{"formula": "tetragonal Ta3Ti3In2", "sg": "I4mm, no. 107", "xc": "optB88-vdW", "remark": "doubtful: it includes the strain energy of another functional's geometry", "E_mix (ref. Ti3In and Ta3In, both P4/mmm) [meV per atom]": 77.45}